PBEsol with the coupling to phonons run on Lu4RuOs [P4/mmm] finished: γ = 6.27 mJ/(mol K²)
r2SCAN meta-GGA run on high quartz (silicon dioxide), +2% biaxial strain in the (10-10) plane, other dimensions held finished: calculated band gap = 6.08 eV [experiment: unstrained SiO2 (phase not stated): band gap = 9.0 eV (300 K)]
MACE-MPA-0+D3(BJ) (machine-learned potential) run on KO3RbSn2 [No. 166] finished: B_0 = 25 GPa
r2SCAN+rVV10 run on LaI [P63/mmc] finished: mass density = 6.73 g/cm^3, atomization energy per atom = 4.13 eV per atom
vdW-DF-cx run on AuAlS2 [I-42d] finished: formation energy from the elements = -0.60 eV per atom
PBE+D3(BJ) run on HfSeTe [No. 164], isolated sheet, 2 layers finished: energy of cleavage = 0.50 J m⁻²
r2SCAN meta-GGA run on molybdenum diphosphide [No. 194] finished: calculated smallest direct gap = 0.38 eV
VASP (PBEsol) run on Ge:Ga (N_Ga = 10^19.7 cm⁻³, T_growth = 900 °C) finished: decimal logarithm of the hole number density per cubic centimetre = 19.70, acceptor binding energy = 0.00790 eV, supersaturation expressed as a chemical potential difference = -0.849 eV